## Mg₁₄NiZn in P-6m2
DFT (r2SCAN) results
field gradient Vzz (Ni): 0.66 ×10²¹ V/m²
field gradient's asymmetry (Ni): 0.00
quadrupole coupling size (Ni): 2.60 MHz
highest NQR line (Ni): 1.30 MHz
field gradient Vzz (Zn): -1.13 ×10²¹ V/m²
field gradient's asymmetry (Zn): 0.00

## Y2NiPdC in P4/mmm
DFT (r2SCAN) results
field gradient Vzz (Y): -15.9 ×10²¹ V/m²
field gradient's asymmetry (Y): 0.01
field gradient Vzz (Ni): -6.13 ×10²¹ V/m²
field gradient's asymmetry (Ni): 0.00
quadrupole coupling size (Ni): 24.0 MHz
highest NQR line (Ni): 12.0 MHz

## NbFe₅Al₄ in P4/mmm
DFT (r2SCAN) results
field gradient Vzz (Nb): -4.74 ×10²¹ V/m²
field gradient's asymmetry (Nb): 0.02
quadrupole coupling size (Nb): 36.7 MHz
highest NQR line (Nb): 6.12 MHz

## YMn₃Si₂ in C2/m
DFT (r2SCAN) results
field gradient Vzz (Y): -2.94 ×10²¹ V/m²
field gradient's asymmetry (Y): 0.14

## Nb4AlSnC2 in P-6m2
DFT (r2SCAN) results
field gradient Vzz (Al): -4.30 ×10²¹ V/m²
field gradient's asymmetry (Al): 0.00
quadrupole coupling size (Al): 15.3 MHz
highest NQR line (Al): 4.58 MHz
field gradient Vzz (Sn): -25.7 ×10²¹ V/m²
field gradient's asymmetry (Sn): 0.00

## GeV4Te8 in F-43m
r2SCAN+rVV10 results
field gradient Vzz (Ge): 0.00 ×10²¹ V/m²
field gradient Vzz (V): 0.87 ×10²¹ V/m²
field gradient's asymmetry (V): 0.00
quadrupole coupling size (V): 1.09 MHz
highest NQR line (V): 0.233 MHz

## BaHgBe₂F₈ in C2/m
DFT (r2SCAN) results
field gradient Vzz (Ba): -19.2 ×10²¹ V/m²
field gradient's asymmetry (Ba): 0.41
quadrupole coupling size (Ba): 110 MHz
highest NQR line (Ba): 56.4 MHz
field gradient Vzz (Be): 0.102 ×10²¹ V/m²
field gradient's asymmetry (Be): 0.76

## Na₂PbO₂ in Pbcn
DFT (r2SCAN) results
field gradient Vzz (Pb): -42.8 ×10²¹ V/m²
field gradient's asymmetry (Pb): 0.34

## Pd2Pt3Zn4 in P-3m1
DFT (r2SCAN) results
field gradient Vzz (Pd): -1.81 ×10²¹ V/m²
field gradient's asymmetry (Pd): 0.00
quadrupole coupling size (Pd): 28.9 MHz
highest NQR line (Pd): 8.68 MHz

## RhIrPt₂ in I-4m2
DFT (r2SCAN) results
field gradient Vzz (Rh): 0.64 ×10²¹ V/m²
field gradient's asymmetry (Rh): 0.00

## CsLa₂CuSeS₃ in Cmcm
r2SCAN+rVV10 results
field gradient Vzz (Se): 11.5 ×10²¹ V/m²
field gradient's asymmetry (Se): 0.76

## Cs₂AgScI₆ in Fm-3m
r2SCAN+rVV10 results
field gradient Vzz (Cs): 0.00 ×10²¹ V/m²
field gradient Vzz (Ag): 0.00 ×10²¹ V/m²
field gradient Vzz (Sc): 0.00 ×10²¹ V/m²
field gradient Vzz (I): 28.3 ×10²¹ V/m²
field gradient's asymmetry (I): 0.00
quadrupole coupling size (I): 471 MHz

## CaBi(BF4)F6 in P21/c
DFT (r2SCAN) results
field gradient Vzz (Ca): 1.47 ×10²¹ V/m²
field gradient's asymmetry (Ca): 0.80
quadrupole coupling size (Ca): 1.45 MHz
highest NQR line (Ca): 0.290 MHz
field gradient Vzz (Bi): 12.7 ×10²¹ V/m²
field gradient's asymmetry (Bi): 0.35

## KCeTeBr₂ in Cmcm
r2SCAN+rVV10 results
field gradient Vzz (Br): 4.81 ×10²¹ V/m²
field gradient's asymmetry (Br): 0.47
quadrupole coupling size (Br): 35.9 MHz
highest NQR line (Br): 18.6 MHz

## Ca₄Rh in I4₁/amd
DFT (r2SCAN) results
field gradient Vzz (Ca): -2.09 ×10²¹ V/m²
field gradient's asymmetry (Ca): 0.38
quadrupole coupling size (Ca): 2.06 MHz
highest NQR line (Ca): 0.435 MHz
field gradient Vzz (Rh): -5.54 ×10²¹ V/m²
field gradient's asymmetry (Rh): 0.00

## Ag₂ZnI₃Br in Pmn2₁
r2SCAN+rVV10 results
field gradient Vzz (Br): 18.5 ×10²¹ V/m²
field gradient's asymmetry (Br): 0.72
quadrupole coupling size (Br): 138 MHz
highest NQR line (Br): 74.9 MHz